DFT results

a-Zn0.49In0.39Al0.12Ox by r2SCAN+rVV10 (remark: a learned potential made the glass) -> density 5.80 g/cm³
rhombohedral Cl8 Cs1 Mn2 Sb1 (R32, No. 155) by r2SCAN+U+rVV10 -> calculated least direct gap 3.14 eV, calculated band gap with spin-orbit coupling 2.88 eV
HfSiS(001)/HfSi2(010) by r2SCAN+rVV10 -> shortest distance across 2.68 Å, contact potential 1.06 eV
monoclinic Cr1 Li4 O5 (C2/c, No. 15) by DFT-r2SCAN -> electron mass (at 18° from [10−1]) 3.8 m_e, electron mass (across that direction) 17 m_e